| compound | symmetry | theory | result |
|---|---|---|---|
| Hf6NiGe2 | P-62m | DFT (PBEsol) | cell volume 166.5 Å³; number of atoms in the cell 9 |
| CaZn₂₅S₂₆ | R3 | r2SCAN meta-GGA | cell volume (hexagonal axes) 3108 Å³; number of formula units Z 3 |
| PdAg₇ | Fm3̄m | optB86b-vdW | cell volume (32 atoms) 536.2 Å³; volume per atom 16.76 Å³ |
| Eu₂Ni₄GeSi₃ | P4mm | r2SCAN meta-GGA | unit cell volume 158.7 Å³; number of formula units Z 1 |
| BaAs | P6̄2m | r2SCAN+rVV10 | unit cell volume (Z = 6) 429.5 Å³; volume per atom 35.79 Å³ |
| magnesium telluride | R3m | PBEsol+D3(BJ) | cell volume (hexagonal axes, 18 atoms) 590.4 Å³; volume per atom 32.80 Å³ |
| SnCdTe₂ | R3m | PET-OMat-S (machine-learned potential) | volume of the unit cell (hexagonal axes) 495.1 Å³; number of atoms in the cell 12; volume per atom 41.26 Å³ |
| Sc₂Se₂Te | R3̄m | DFT-LDA | conventional cell volume (hexagonal axes) 366.5 Å³; number of formula units Z 3 |
| Mg4Ag2ZnGa2 | P-1 | r2SCAN meta-GGA | cell volume (9 atoms) 166.3 Å³; volume per atom 18.48 Å³ |
| MnHfO₃ | R3c | r2SCAN+U | cell volume V (hexagonal axes) 361.5 Å³; number of formula units Z 6 |
| Bi₂OTe₂ | P4/nmm | PET-OMat-S+D3(BJ) (machine-learned potential) | conventional cell volume 277.6 Å³; number of formula units Z 2 |
| Y₂NiPdSn | Imm2 | PET-OMat-S (machine-learned potential) | unit cell volume 211.7 Å³; number of atoms in the cell 10 |
| TaNiSi₄ | R3̄m | r2SCAN+rVV10 | conventional cell volume (hexagonal axes) 263.6 Å³; number of formula units Z 3 |
| Cs₃KRb₂Au₃Cl₃ | Cm | r2SCAN+D4 | volume of the conventional unit cell (24 atoms) 973.1 Å³ |
| Pd₁₂CuZn₃ | P4/mmm | r2SCAN meta-GGA | unit-cell volume 230.6 Å³; number of atoms in the cell 16 |
| La2RuAu | Amm2 | r2SCAN meta-GGA | cell volume 205.6 Å³; number of atoms in the cell 8 |
| delafossite CuScO2 | R-3m | HSE06 hybrid DFT | cell volume (hexagonal axes, Z = 3) 153.4 Å³ |
| BaAgGe | P4/nmm | HSE06 hybrid DFT | conventional cell volume (6 atoms) 169.8 Å³ |
| lithium triniobate | Cm | r2SCAN meta-GGA | volume of the conventional unit cell (24 atoms) 319.7 Å³ |
| orthorhombic CaTiO3 | Pnma | MACE-MPA-0+D3(BJ) (machine-learned potential) | cell volume (Z = 4) 224.3 Å³ |
| HfTi₃Ge₂ | Fmm2 | PET-OMAD-S (machine-learned potential) | conventional cell volume 397.3 Å³; number of formula units Z 4 |
| NbTi₂InB | P4/mmm | HSE06 hybrid DFT | unit cell volume (Z = 1) 80.97 Å³ |
| CsRb₂TcO₄ | I4̄ | PET-OMat-S (machine-learned potential) | cell volume V (Z = 2) 380.8 Å³; volume per atom 23.80 Å³ |
| silver dithionate | P2₁/m | HSEsol | cell volume V (20 atoms) 233.2 Å³ |
| rock-salt PbTe | Fm-3m | HSE06 hybrid DFT | conventional cell volume (8 atoms) 276.7 Å³ |
| Rb2KCaCl5 | Immm | r2SCAN+rVV10 | cell volume (18 atoms) 599.4 Å³ |
| InGaN₂ | Pmn2₁ | r2SCAN meta-GGA | unit cell volume (8 atoms) 106.7 Å³ |
| BaSr2SnO | P4/mmm | DFT-LDA | unit cell volume (5 atoms) 136.7 Å³ |
| CaLa₂Se₄ | I4̄2d | PET-MAD-S 1.6 (machine-learned potential) | volume of the conventional unit cell (Z = 4) 744.1 Å³ |
| Cs₂SrZn₂S₄ | C2/m | r2SCAN meta-GGA | unit cell volume (18 atoms) 507.3 Å³ |
| Ca₂RhAg | Fm3̄m | r2SCAN meta-GGA | conventional cell volume 350.7 Å³; number of atoms in the cell 16; volume per atom 21.92 Å³ |
| SnGeTe₂ | Cm | r2SCAN meta-GGA | unit cell volume 241.7 Å³; number of formula units Z 2 |